First-principles data

| compound | symmetry | theory | remark | result |
|---|---|---|---|---|
| Mg₂PtSi | P6₃/mmc | r²SCAN+D3(BJ)-ATM | - | conventional cell volume (Z = 2) 133.2 Å³ |
| La₃Ni₂Rh₆Pt | R3̄m | DFT-r2SCAN | - | cell volume V (hexagonal axes) 631.4 Å³; number of formula units Z 3 |
| Ho2ReB6 | Pbam | DFT-r2SCAN | - | unit cell volume (36 atoms) 384.5 Å³ |
| BiSbSeTe₂ | R3m | PET-OMAD-S+D3(BJ) (machine-learned potential) | - | cell volume (hexagonal axes, 15 atoms) 433.4 Å³ |
| HgMg₄SSe₄ | R3m | DFT-HSE06 | - | unit-cell volume (hexagonal axes) 784.8 Å³; number of formula units Z 3; volume per atom 26.16 Å³ |
| zincblende beryllium telluride | - | DFT-HSE06 | - | unit cell volume (Z = 4) 178.9 Å³; volume per atom 22.36 Å³ |
| HgZnSSe | P222₁ | PET-MAD-S 1.6 (machine-learned potential) | - | unit cell volume 194.4 Å³; number of atoms in the cell 8 |
| Ba₃Cu₄Sb₄ | C2/m | DFT-PBEsol | - | conventional cell volume 563.4 Å³; number of formula units Z 2 |
| Cu₃PtGa₄ | P4/mmm | DFT-PBEsol | - | unit cell volume (8 atoms) 109.8 Å³ |
| ScSbF₆ | Pna2₁ | DFT-r2SCAN | - | unit-cell volume (Z = 4) 502.7 Å³ |
| ferruccite (NaBF4) | Cmcm | RPBE | - | volume of the conventional unit cell (Z = 4) 338.2 Å³ |
| Ba₂NbMoO₆ | Fm3̄m | MACE-MPA-0 (machine-learned potential) | not the ground state | cell volume 582.2 Å³; number of formula units Z 4; volume per atom 14.55 Å³ |